Ca1 La2 O6 Pd1 in P2₁/c, holes by HSE06+SOC => thermoelectric power at 600 K and a carrier density of 1e+18 cm⁻³ 792 uV/K, thermoelectric power at 600 K and a carrier density of 1e+19 cm⁻³ 593 uV/K, thermoelectric power at 600 K and a carrier density of 1e+20 cm⁻³ 395 uV/K, thermoelectric power at 600 K and a carrier density of 1e+21 cm⁻³ 199 uV/K
Cs1 Mo3 S3 in P6₃/m, electrons by r2SCAN+SOC (remark: The undoped crystal's own electrons and holes change the coefficient by 10 μV/K or more up to 10²⁰ per cm³ at 300 K, up to 10²⁰ at 600 K and up to 10²⁰ at 900 K, and the second set's often at heavier doping and lower temperature too. Those values hang on the gap, and on giving electrons and holes the same relaxation time. r2SCAN usually makes a gap too narrow. HSE06 gives these bands a gap of 0.02 eV) => thermoelectric power at 600 K and a carrier density of 1e+18 cm⁻³ -2 uV/K, thermoelectric power at 600 K and a carrier density of 1e+19 cm⁻³ -3 uV/K, thermoelectric power at 600 K and a carrier density of 1e+20 cm⁻³ -5 uV/K, thermoelectric power at 600 K and a carrier density of 1e+21 cm⁻³ -25 uV/K
PbFCl-type lead fluoroiodide, holes by r2SCAN+SOC => thermoelectric power at 600 K and a carrier density of 1e+18 cm⁻³ 658 uV/K, thermoelectric power at 600 K and a carrier density of 1e+19 cm⁻³ 461 uV/K, thermoelectric power at 600 K and a carrier density of 1e+20 cm⁻³ 278 uV/K, thermoelectric power at 600 K and a carrier density of 1e+21 cm⁻³ 147 uV/K
Ba2 La1 O6 Sb1 in R3̄, holes by r2SCAN+SOC => thermoelectric power at 600 K and a carrier density of 1e+18 cm⁻³ 843 uV/K, thermoelectric power at 600 K and a carrier density of 1e+19 cm⁻³ 645 uV/K, thermoelectric power at 600 K and a carrier density of 1e+20 cm⁻³ 446 uV/K, thermoelectric power at 600 K and a carrier density of 1e+21 cm⁻³ 247 uV/K
InAsF6 in R-3, holes by HSE06+SOC (remark: The holes are so heavy that they may hop rather than move in bands, which the calculation assumes) => thermoelectric power at 600 K and a carrier density of 1e+18 cm⁻³ 840 uV/K, thermoelectric power at 600 K and a carrier density of 1e+19 cm⁻³ 642 uV/K, thermoelectric power at 600 K and a carrier density of 1e+20 cm⁻³ 443 uV/K, thermoelectric power at 600 K and a carrier density of 1e+21 cm⁻³ 243 uV/K
Ba2 Ga1 H1 O14 P4 in P1̄, electrons by r2SCAN+SOC => thermoelectric power at 600 K and a carrier density of 1e+18 cm⁻³ -498 uV/K, thermoelectric power at 600 K and a carrier density of 1e+19 cm⁻³ -302 uV/K, thermoelectric power at 600 K and a carrier density of 1e+20 cm⁻³ -127 uV/K
Y2MgPtO6 in P21/c, holes by HSE06+SOC => thermoelectric power at 600 K and a carrier density of 1e+18 cm⁻³ 705 uV/K, thermoelectric power at 600 K and a carrier density of 1e+19 cm⁻³ 507 uV/K, thermoelectric power at 600 K and a carrier density of 1e+20 cm⁻³ 312 uV/K, thermoelectric power at 600 K and a carrier density of 1e+21 cm⁻³ 140 uV/K
Ca3 O8 Ta2 in C2/c, electrons by HSE06+SOC (remark: The electrons are so heavy that they may hop rather than move in bands, which the calculation assumes) => thermoelectric power at 600 K and a carrier density of 1e+18 cm⁻³ -795 uV/K, thermoelectric power at 600 K and a carrier density of 1e+19 cm⁻³ -596 uV/K, thermoelectric power at 600 K and a carrier density of 1e+20 cm⁻³ -398 uV/K, thermoelectric power at 600 K and a carrier density of 1e+21 cm⁻³ -201 uV/K
Al5 W1 in P6₃22, electrons by HSE06+SOC => thermoelectric power at 600 K and a carrier density of 1e+18 cm⁻³ 0 uV/K, thermoelectric power at 600 K and a carrier density of 1e+20 cm⁻³ -1 uV/K, thermoelectric power at 600 K and a carrier density of 1e+21 cm⁻³ -3 uV/K
S1 Sr5 Te4 in I4/mmm, holes by r2SCAN+SOC => thermoelectric power at 600 K and a carrier density of 1e+18 cm⁻³ 520 uV/K, thermoelectric power at 600 K and a carrier density of 1e+19 cm⁻³ 325 uV/K, thermoelectric power at 600 K and a carrier density of 1e+20 cm⁻³ 154 uV/K, thermoelectric power at 600 K and a carrier density of 1e+21 cm⁻³ 55 uV/K
Cl4 K1 Tl1 in I4₁/a, electrons by r2SCAN+SOC => thermoelectric power at 600 K and a carrier density of 1e+18 cm⁻³ -549 uV/K, thermoelectric power at 600 K and a carrier density of 1e+19 cm⁻³ -352 uV/K, thermoelectric power at 600 K and a carrier density of 1e+20 cm⁻³ -173 uV/K, thermoelectric power at 600 K and a carrier density of 1e+21 cm⁻³ -64 uV/K
Cu1 Sb1 Se3 Sn1 in P2₁/m, electrons by r2SCAN+SOC (remark: The undoped crystal's own electrons and holes change the coefficient by 10 μV/K or more up to 10¹⁹ per cm³ at 600 K and up to 10²⁰ at 900 K, and the second set's often at heavier doping and lower temperature too. Those values hang on the gap, and on giving electrons and holes the same relaxation time. r2SCAN usually makes a gap too narrow. HSE06 gives these bands a gap of 0.66 eV) => thermoelectric power at 600 K and a carrier density of 1e+18 cm⁻³ -122 uV/K, thermoelectric power at 600 K and a carrier density of 1e+19 cm⁻³ -402 uV/K, thermoelectric power at 600 K and a carrier density of 1e+20 cm⁻³ -252 uV/K, thermoelectric power at 600 K and a carrier density of 1e+21 cm⁻³ -89 uV/K